Computed values

Crystal	Space group	Functional	Result	measured
Mn2Fe6O11	P1	r²SCAN+rVV10	volumetric mass density 5.25 g/cc; decomposition energy (negative if stable) 102 meV/atom; atomization energy per atom 5.27 eV atom⁻¹	-
Ba2PCl	R-3m	DFT-PBE	volumetric mass density 3.94 g/cc; decomposition energy (negative if stable) -58 meV/atom; atomization energy per atom 3.89 eV atom⁻¹	density = 4.01 g/cm³ (anti-α-NaFeO2 type)
La2Ru2I	R-3m	r²SCAN+rVV10	volumetric mass density 7.07 g/cc; decomposition energy (negative if stable) 1 meV/atom; atomization energy per atom 5.35 eV atom⁻¹; density of states at the Fermi energy 0.37 per eV per atom	-
Fe3CoSi4	R3	DFT-r2SCAN	volumetric mass density 6.51 g/cc; decomposition energy (negative if stable) -2 meV/atom; atomization energy per atom 5.01 eV atom⁻¹; density of states at the Fermi energy 0.40 per eV per atom	-